{"compound": "Zn2Pt2ZrMg", "space_group": "P-3m1", "method": "DFT (r2SCAN)", "states at the Fermi level [per eV per atom]": 0.53}
{"compound": "PrCuSb2", "space_group": "P4/nmm", "method": "DFT (r2SCAN)", "states at the Fermi level [per eV per atom]": 0.32}
{"compound": "HfPS", "space_group": "Immm", "method": "DFT (r2SCAN)", "states at the Fermi level [per eV per atom]": 0.15}
{"compound": "Au2La4N", "space_group": "Cmce", "method": "DFT (r2SCAN)", "states at the Fermi level [per eV per atom]": 0.69}